Calculated properties

NaBa2Ni3O6 in C2/m, #12 | r2SCAN+U | elastic constant (C46) -4.5 GPa
Ba4NiO6 in R-3c | r2SCAN+U | elastic constant (C11) 134 GPa | elastic constant (C12) 55.3 GPa | elastic constant (C13) 43.6 GPa | elastic constant (C33) 180 GPa | elastic constant (C44) 32.6 GPa | elastic constant (C14) -0.6 GPa
PdPtGe in P63mc | DFT (r2SCAN) | elastic constant (C11) 264 GPa | elastic constant (C12) 162 GPa | elastic constant (C13) 137 GPa | elastic constant (C33) 166 GPa | elastic constant (C44) 70.3 GPa
AlVO3 in P-1, #2 | r2SCAN+U | elastic constant (C24) -3.1 GPa | elastic constant (C25) 16.3 GPa | elastic constant (C26) -7.7 GPa | elastic constant (C34) -2.9 GPa | elastic constant (C35) -2.6 GPa | elastic constant (C36) -2.4 GPa
Sc5As4S in I4/m, #87 | DFT (r2SCAN) | elastic constant (C16) 16.2 GPa
Y5Te5S2 in C2/m, #12 | r2SCAN+rVV10 | elastic constant (C44) 21.8 GPa | elastic constant (C55) 24.2 GPa | elastic constant (C66) 50.1 GPa | elastic constant (C15) -4.5 GPa | elastic constant (C25) -0.7 GPa | elastic constant (C35) -3.1 GPa
Pd8SnP2 in C2/m | DFT (r2SCAN) | elastic constant (C44) 36.8 GPa | elastic constant (C55) 49.4 GPa | elastic constant (C66) 16.7 GPa | elastic constant (C15) -11.0 GPa | elastic constant (C25) -7.3 GPa | elastic constant (C35) -9.8 GPa
CsNb4Cl11 in Pmma, #51 | DFT (r2SCAN) | elastic constant (C44) 3.9 GPa | elastic constant (C55) 11.0 GPa | elastic constant (C66) 25.7 GPa